According to DFT-r2SCAN, monoclinic MnAs4 (manganese arsenide) [C2/m] has a C46 of -1.7 GPa.

At the DFT-r2SCAN level, orthorhombic Pt-Cu-Ga compound Pt2CuGa [Cmmm] shows a C11 of 342 GPa, a C12 of 186 GPa, a C13 of 125 GPa, a C22 of 252 GPa, a C23 of 180 GPa and a C33 of 336 GPa.

At the DFT-r2SCAN level, orthorhombic Ti-Co-Au compound Ti3CoAu [Cmcm] shows a C44 of 71.6 GPa, a C55 of 86.0 GPa and a C66 of 67.5 GPa.

According to r2SCAN+rVV10, triclinic CuCdCl4·4H2O [P-1] has a C11 of 44.4 GPa, a C12 of 19.3 GPa, a C13 of 27.8 GPa, a C22 of 37.9 GPa, a C23 of 19.3 GPa and a C33 of 53.6 GPa.